Computed values

Compound; Space group; Functional; Result
tetragonal InBP₂; P4̄m2, No. 115; revTPSS; "volume of the unit cell 71.04 Å³; number of atoms in the cell 4; volume per atom 17.76 Å³"
monoclinic Ga₂Y₂Se; C2/m, No. 12; r2SCAN+SOC; "volume of the unit cell 223.2 Å³; number of atoms in the cell 10; volume per atom 22.32 Å³"
orthorhombic Mg₃Se₂S; Cmc2₁, No. 36; r2SCAN+rVV10; "volume of the unit cell 595.2 Å³; number of formula units Z 4"
trigonal Ga₃InTe₄; P3m1, No. 156; PBE+D3(BJ); "volume of the unit cell 249.0 Å³; number of formula units Z 1"
monoclinic ordered NbAs₀.₅P₀.₅; Pc, No. 7; r²SCAN; "volume of the unit cell 133.9 Å³; number of atoms in the cell 8"
rhombohedral Y₂O₃; R3̄c, No. 167; MACE-MPA-0 (machine-learned potential); "volume of the unit cell (hexagonal axes, Z = 6) 448.4 Å³; volume per atom 14.95 Å³"
1T-SiTe₂; P3̄m1, No. 164; r2SCAN+rVV10; "volume of the unit cell 84.01 Å³; number of atoms in the cell 3; volume per atom 28.00 Å³"
rhombohedral W₅Nb₂; R3̄m, No. 166; PBEsol; "volume of the unit cell (hexagonal axes) 338.8 Å³; number of atoms in the cell 21"
tetragonal TaAg₂NaS₄; I4̄2m, No. 121; r2SCAN+rVV10; "volume of the unit cell (Z = 2) 341.0 Å³; volume per atom 21.31 Å³"
Heusler MnRh2Ge; Fm-3m; r²SCAN; "volume of the unit cell 220.0 Å³; number of formula units Z 4"
monoclinic S₅Cl₆O₄; C2, No. 5; r2SCAN+D4; "volume of the unit cell (30 atoms) 668.1 Å³; volume per atom 22.27 Å³"
cubic Au₂Co₃Fe₁₁; Pm3̄m, No. 221; r²SCAN; "volume of the unit cell 200.5 Å³; number of formula units Z 1; volume per atom 12.53 Å³"
tetragonal FeI₄; I4̄2m, No. 121; r2SCAN+rVV10; volume of the unit cell (10 atoms) 376.1 Å³
monoclinic Zr₃HfSe₈; C2/m, No. 12; PBEsol; "volume of the unit cell 507.6 Å³; number of formula units Z 2"
monoclinic Al₂CuPtIr₂; C2, No. 5; HSE06; "volume of the unit cell 165.4 Å³; number of formula units Z 2"
tetragonal ordered ZnS₀.₈Te₀.₂; I4̄m2, No. 119; PET-OMat-S (machine-learned potential); "volume of the unit cell 438.3 Å³; number of atoms in the cell 20; volume per atom 21.92 Å³"
monoclinic HfPuK₂Te₄; P2/m, No. 10; r2SCAN+rVV10; "volume of the unit cell 269.2 Å³; number of formula units Z 1"
1T-PtS2; P-3m1; rev-vdW-DF2; "volume of the unit cell 54.37 Å³; number of atoms in the cell 3"
cubic CuPtZr₆; Pm3̄, No. 200; PBEsol; "volume of the unit cell (8 atoms) 155.7 Å³; volume per atom 19.46 Å³"
hexagonal Ir₆EuGe₄; P6̄m2, No. 187; PBE+U; "volume of the unit cell (Z = 1) 179.2 Å³; volume per atom 16.29 Å³"
tetragonal ordered Ca₀.₅Sr₀.₅TiO₃; P4mm, No. 99; PBE; volume of the unit cell (10 atoms) 121.8 Å³
Ba4Ir3O10; Cmce; r²SCAN; "volume of the unit cell 1016 Å³; number of atoms in the cell 68"
triclinic C₈H₆Cl₄; P1̄, No. 2; r2SCAN+D3(BJ); volume of the unit cell (18 atoms) 238.3 Å³
tetragonal ZnHfAl; I4mm, No. 107; r2SCAN+rVV10; "volume of the unit cell 100.5 Å³; number of atoms in the cell 6"